DFT results

Compound	Space group	Theory	Result
RbTl2CdBr5	I4/mcm	r²SCAN+rVV10	main component V_zz of the EFG tensor at Rb -0.019 ×10²¹ V/m²; EFG asymmetry parameter η at the Rb site 0.00; absolute value of the nuclear quadrupole coupling constant of rubidium 0.062 MHz; Rb NQR frequency ν_NQR (highest line) 0.031 MHz; main component V_zz of the EFG tensor at Tl -9.35 ×10²¹ V/m²; EFG asymmetry parameter η at the Tl site 0.38
TiNi14Sn	P4/mmm	r²SCAN	main component V_zz of the EFG tensor at Ti -1.98 ×10²¹ V/m²; EFG asymmetry parameter η at the Ti site 0.00; absolute value of the nuclear quadrupole coupling constant of titanium 11.8 MHz; Ti NQR frequency ν_NQR (highest line) 2.54 MHz; main component V_zz of the EFG tensor at Sn 2.51 ×10²¹ V/m²; EFG asymmetry parameter η at the Sn site 0.00